Computed values

Within PBEsol, ZnHgTe2 in #156 is found to have a unit cell volume of 375.7 Å³ and a number of formula units Z of 3.
Within MACE-MPA-0 (machine-learned potential), PdEuP in #194 is found to have a unit cell volume of 125.1 Å³ and a number of atoms in the cell of 6.
Within r2SCAN+D3(BJ), alpha-HfNCl (remark: doubtful: two programs disagree under rev-vdW-DF2) is found to have a unit cell volume of 114.2 Å³ and a number of formula units Z of 2.
AgNi2Sc5 in #140 was studied in r2SCAN, where its unit cell volume equals 620.2 Å³ and its number of atoms in the cell equals 32.